Pt3HfS3Se5 (Pm)
functional: PBE+D3(BJ)
cell volume V: 246.4 Å³
number of atoms in the cell: 12

GaCuO2 (P3m1)
functional: PBE+U
cell volume V (Z = 1): 49.72 Å³

γ-Sn3N4
functional: r²SCAN
cell volume V: 740.3 Å³
number of formula units Z: 8

BaGe2 (Pnma)
functional: r2SCAN+rVV10
cell volume V: 718.6 Å³
number of atoms in the cell: 24
volume per atom: 29.94 Å³

Ru4Nb3Sc (R-3m)
functional: r²SCAN
cell volume V (hexagonal axes): 379.9 Å³
number of formula units Z: 3

Sr2CuO2Cl2 (I4/mmm)
functional: r²SCAN
cell volume V: 247.5 Å³
number of formula units Z: 2

Nb2PdS2Se4 (C2/m)
functional: r2SCAN+rVV10
cell volume V: 381.0 Å³
number of formula units Z: 2

marcasite-type FeSe2 (Pnnm)
functional: PBE+D3
cell volume V (6 atoms): 96.54 Å³

Zn3Al2Si7Se4 (P-4m2)
functional: r²SCAN
cell volume V: 350.7 Å³
number of atoms in the cell: 16
volume per atom: 21.92 Å³

Hf5NbN6 (P2/m)
functional: r²SCAN
cell volume V: 137.2 Å³
number of formula units Z: 1

Zn2GeSiSb4 (I-4)
functional: r2SCAN+D3(BJ)
cell volume V: 439.8 Å³
number of formula units Z: 2

TiZrHfGeO8 (I-4)
functional: GGA-PBEsol
cell volume V: 251.1 Å³
number of atoms in the cell: 24

Ru2Mg2P (P4/mbm)
functional: r²SCAN
cell volume V: 156.4 Å³
number of atoms in the cell: 10

PdNi4Si10 (Immm)
functional: GGA-PBE
cell volume V: 421.2 Å³
number of formula units Z: 2

FeNi (Pm-3m)
functional: GGA-PBE
cell volume V: 23.23 Å³
number of formula units Z: 1

NiFe3 (Immm)
functional: EAM (force field)
cell volume V: 89.97 Å³
number of atoms in the cell: 8

Zn5CdS6 (P3m1)
functional: GGA-PBE
cell volume V: 252.6 Å³
number of formula units Z: 1

PtRhSb (Pnma)
functional: GGA-PBEsol
cell volume V (12 atoms): 201.5 Å³
volume per atom: 16.79 Å³

Ba4Mg3Zn (P4/mmm)
functional: rMS-RPBEl
cell volume V: 326.2 Å³
number of formula units Z: 1

face-centered cubic Ba
functional: GGA-PBEsol
cell volume V (4 atoms): 232.8 Å³

ZrScSi (P4/nmm)
functional: r²SCAN
cell volume V: 123.0 Å³
number of formula units Z: 2
volume per atom: 20.50 Å³

AlKRb2F6 (Fm-3m)
functional: revPBE+D3(BJ)
cell volume V (Z = 4): 688.3 Å³

NbPd3Zn2 (P4/mmm)
functional: GGA-PBEsol
cell volume V (Z = 1): 86.32 Å³

Pb3CGe2 (P-4m2)
functional: r²SCAN
cell volume V (12 atoms): 326.6 Å³